DFT results

## OsTm₄LaTe₄ in I4/mmm
r²SCAN+rVV10 results
volumetric mass density: 9.14 g/cm^3
E_compound − E_competing phases: 166 meV/atom
total density of states (TDOS) at E_F: 0.47 per eV per atom

## Pt₂HfO₆ in P-31m
r²SCAN results
remark: doubtful
harmonic average of the effective mass of holes over crystal directions: 2.155 mₑ

## GaIr₅Ti₂ in P4/mmm, partner: Cu(001), face: (0 0 1)
a learned potential, on a structure that it relaxed and DFT didn't results
MLIP work of adhesion W_ad with Cu(001) (MLIP-relaxed structure, no DFT relaxation): 3.91 J/m2
wetting ratio W_ad/2γ with Cu(001) (ML potential at its own optimized geometry, not DFT-optimized): 1.03

## VNiMg₁₄O₁₆ in Pmmm
r²SCAN+U results
VB1–VB2 splitting in the spin channel of the VBM: 0.00 eV